DFT results

Zr2CoNi in P21/m, no. 11 was studied in MACE-MPA-0 (machine-learned potential), where its lowest optical phonon frequency at Γ (imaginary shown as negative) equals 71.74 cm^-1. HfSn4S6Se4 in P3m1, no. 156 (under biaxial strain of -0.75% in the (0001) plane) was studied in rVV10, where its lowest optical phonon frequency at Γ (imaginary shown as negative) equals 13.33 cm^-1. Within DFT-PBEsol, Li3VSe4 in P-43m, no. 215 is found to have a lowest optical phonon frequency at Γ (imaginary shown as negative) of 38.98 cm^-1, a relative permittivity ε_r (electronic contribution, averaged over directions) of 3.709, an average lattice thermal conductivity at 300 K of 0.717 W m-1 K-1, an orientation-averaged phonon thermal conductivity at 300 K for isotopically pure material of 0.719 W m-1 K-1, a zero-frequency electronic refractive index (directional average) of 1.926 and a birefringence (n_e − n_o) of 0.000. Within PET-MAD-S 1.6 (machine-learned potential), Nb4Rh4Ga2BiSb in I-4, no. 82 is found to have a lowest optical phonon frequency at Γ (imaginary shown as negative) of 94.49 cm^-1. rhombohedral nickel trifluoride in R-3c, no. 167 was studied in DFT-r2SCAN, where its lowest optical phonon frequency at Γ (imaginary shown as negative) equals -423.6 cm^-1. Within HISS, CoGe in P6/mmm is found to have a lowest optical phonon frequency at Γ (imaginary shown as negative) of 47.55 cm^-1. Within PBEsol+U, ReO3-type titanium(III) fluoride is found to have a lowest optical phonon frequency at Γ (imaginary shown as negative) of 185.9 cm^-1. Within SevenNet-l3i5 (machine-learned potential), MoPd3 in R-3m, no. 166 is found to have a lowest optical phonon frequency at Γ (imaginary shown as negative) of 57.39 cm^-1. Within r2SCAN+D3(BJ), Ta3NbS8 in R-3m, no. 166 (at the lattice parameters of Ta3NbSe8) is found to have a lowest optical phonon frequency at Γ (imaginary shown as negative) of 75.04 cm^-1. Ca2AuCu in P4/mmm, no. 123 was studied in DFT-HSE06, where its lowest optical phonon frequency at Γ (imaginary shown as negative) equals 33.62 cm^-1. YZrPtPd in F-43m, no. 216 was studied in MACE-MPA-0 (machine-learned potential), where its lowest optical phonon frequency at Γ (imaginary shown as negative) equals 20.64 cm^-1. Ti2N2S in I4/mmm, no. 139 (at the lattice parameters of Hf2N2S) was studied in PET-OMAD-S (machine-learned potential), where its lowest optical phonon frequency at Γ (imaginary shown as negative) equals 106.2 cm^-1. V2Mn4GeSi in P4/mmm, no. 123 was studied in DFT-PBEsol, where its lowest optical phonon frequency at Γ (imaginary shown as negative) equals 174.2 cm^-1. Within DFT-r2SCAN, SiGe7 in Pmm2, no. 25 is found to have a lowest optical phonon frequency at Γ (imaginary shown as negative) of 80.49 cm^-1, an average lattice thermal conductivity at 300 K of 44.93 W m-1 K-1 and an orientation-averaged phonon thermal conductivity at 300 K for isotopically pure material of 50.72 W m-1 K-1. Al2PAs in Pmc21 (+0.5% uniaxial strain along [100]) was studied in DFT-PBEsol, where its lowest optical phonon frequency at Γ (imaginary shown as negative) equals 70.52 cm^-1, its average lattice thermal conductivity at 300 K equals 37.42 W m-1 K-1 and its orientation-averaged phonon thermal conductivity at 300 K for isotopically pure material equals 37.42 W m-1 K-1. Within PET-MAD-S 1.6 (machine-learned potential), dinickel boride (Ni2B) in I4/mcm, no. 140 is found to have a lowest optical phonon frequency at Γ (imaginary shown as negative) of 127.2 cm^-1. niobium gallium carbide MAX phase in P63/mmc, no. 194 was studied in DFT-HSE06, where its lowest optical phonon frequency at Γ (imaginary shown as negative) equals 83.99 cm^-1. B2AsN in P-4m2, no. 115 (under 2 GPa pressure) was studied in DFT (LDA), where its lowest optical phonon frequency at Γ (imaginary shown as negative) equals 311.4 cm^-1. Within MACE-MPA-0 (machine-learned potential), MgHg4Se5 in I-4, no. 82 is found to have a lowest optical phonon frequency at Γ (imaginary shown as negative) of 19.72 cm^-1. Ta2Nb5 in R-3m, no. 166 was studied in DFT-r2SCAN, where its lowest optical phonon frequency at Γ (imaginary shown as negative) equals 83.60 cm^-1. Al2PSb in P3m1, no. 156 (under biaxial strain of +2% in the (0001) plane) was studied in DFT-r2SCAN, where its lowest optical phonon frequency at Γ (imaginary shown as negative) equals 76.90 cm^-1. Ni2AgSb in Fm-3m, no. 225 was studied in DFT-r2SCAN, where its lowest optical phonon frequency at Γ (imaginary shown as negative) equals 135.0 cm^-1. Li4CuNBrCl in Imm2, no. 44 (+1% equibiaxial strain in (010), other strain components zero) was studied in DFT-PBEsol, where its lowest optical phonon frequency at Γ (imaginary shown as negative) equals 86.30 cm^-1. Within PET-OMat-S (machine-learned potential), In3Ga3P4Sb2 in P3m1, no. 156 (applied [11-20]–[1-100] shear of +4.5%) is found to have a lowest optical phonon frequency at Γ (imaginary shown as negative) of 26.76 cm^-1. Within DFT-HSE06, Ag4SnIn in P4/mmm, no. 123 is found to have a lowest optical phonon frequency at Γ (imaginary shown as negative) of 51.23 cm^-1. Within PET-OMAD-S (machine-learned potential), RbScTe2 in P-3m1, no. 164 is found to have a lowest optical phonon frequency at Γ (imaginary shown as negative) of 61.73 cm^-1. bromoform (CHBr3) in P63, no. 173 (under 4.5 GPa pressure) was studied in DFT (LDA), where its lowest optical phonon frequency at Γ (imaginary shown as negative) equals 63.23 cm^-1. Al8P4As3Sb in P3m1, no. 156 (-2.25% [11-20] uniaxial strain) was studied in DFT-PBEsol, where its lowest optical phonon frequency at Γ (imaginary shown as negative) equals 32.38 cm^-1. Ti2RhPtIn2 in P-6m2, no. 187 was studied in DFT-HSE06, where its lowest optical phonon frequency at Γ (imaginary shown as negative) equals 46.47 cm^-1. Within GFN1-xTB (tight binding), TiSe in P-6m2 is found to have a lowest optical phonon frequency at Γ (imaginary shown as negative) of 194.6 cm^-1. PbGeSTe in Cm was studied in DFT-r2SCAN, where its lowest optical phonon frequency at Γ (imaginary shown as negative) equals -45.83 cm^-1. Within HISS, silicon dioxide (SiO2) in C2, no. 5 (under biaxial strain of -1.6% in the (010) plane) is found to have a lowest optical phonon frequency at Γ (imaginary shown as negative) of 34.89 cm^-1.